Computed values

With r2SCAN+rVV10, we obtain for Rb2Pd2NpTe4 (C2/m) a 4d-projected local density of states at the Fermi level per eV per palladium atom of 0.61, a 6d-projected local density of states at the Fermi level per eV per neptunium atom of 0.12, a 5f-projected local density of states at the Fermi level per eV per neptunium atom of 0.56, a 5s-projected local density of states at the Fermi level per eV per tellurium atom of 0.013 and a 5p-projected local density of states at the Fermi level per eV per tellurium atom of 0.49.

Calculations on Tl3Mg2SbTe6 (C2/m) with r2SCAN+rVV10 yield a 6s-projected local density of states at the Fermi level per eV per thallium atom of 0.35, a 6p-projected local density of states at the Fermi level per eV per thallium atom of 0.077, a 5s-projected local density of states at the Fermi level per eV per antimony atom of 0.26, a 5p-projected local density of states at the Fermi level per eV per antimony atom of 0.12, a 5s-projected local density of states at the Fermi level per eV per tellurium atom of 0.008 and a 5p-projected local density of states at the Fermi level per eV per tellurium atom of 0.66.

Calculations on Zr3Co2NiAl3 (P-62m) with r²SCAN yield a 4d-projected local density of states at the Fermi level per eV per zirconium atom of 0.58, a 3d-projected local density of states at the Fermi level per eV per cobalt atom of 0.53, a 3d-projected local density of states at the Fermi level per eV per nickel atom of 0.38 and a 3p-projected local density of states at the Fermi level per eV per aluminum atom of 0.35.

Calculations on HfFeP (Pnma) with r²SCAN yield a 5d-projected local density of states at the Fermi level per eV per hafnium atom of 0.41, a 3d-projected local density of states at the Fermi level per eV per iron atom of 0.61 and a 3p-projected local density of states at the Fermi level per eV per phosphorus atom of 0.071.